Simulation summary

compound, space group, theory, remark, result
Fr2RbHg2F7, I4/mmm, r2SCAN meta-GGA, -, energy above the ground-state hull 7 meV/atom; crystal density 6.99 g/cm3; formation enthalpy with spin-orbit coupling -2.274 eV per atom
monoclinic rubidium potassium ruthenium bromide (RbKRuBr6), "C2, #5", r2SCAN+rVV10, -, energy above the ground-state hull 112 meV/atom; cohesive energy (E_coh) 2.96 eV per atom; crystal density 3.54 g/cm3
orthorhombic potassium copper magnesium chloride (K2CuMgCl5), "Cmc21, #36", r2SCAN+rVV10, -, energy above the ground-state hull 21 meV/atom; cohesive energy (E_coh) 3.50 eV per atom; crystal density 2.67 g/cm3
Li2AgP4O12, P-1, r2SCAN meta-GGA, -, energy above the ground-state hull 0.0 meV/atom; cohesive energy (E_coh) 4.97 eV per atom; crystal density 3.08 g/cm3
tetragonal silver tungsten sulfide (Ag2WS4), "P-42m, #111", r2SCAN+rVV10, -, energy above the ground-state hull 128 meV/atom; cohesive energy (E_coh) 4.19 eV per atom; crystal density 4.83 g/cm3; formation enthalpy with spin-orbit coupling -0.313 eV per atom
tetragonal magnesium cobalt manganese oxide (Mg14CoMnO16), "P4/mmm, #123", r2SCAN+U, -, energy above the ground-state hull 9 meV/atom; crystal density 3.90 g/cm3
cubic thulium nickel antimonide (TmNiSb), "F-43m, #216", r2SCAN meta-GGA, 4f levels left out, energy above the ground-state hull 0.0 meV/atom; crystal density 9.52 g/cm3; formation enthalpy with spin-orbit coupling -1.014 eV per atom
Tl2TiBr6, Fm-3m, r2SCAN+rVV10, -, energy above the ground-state hull 0.0 meV/atom; cohesive energy (E_coh) 3.27 eV per atom; crystal density 5.83 g/cm3; formation enthalpy with spin-orbit coupling -1.165 eV per atom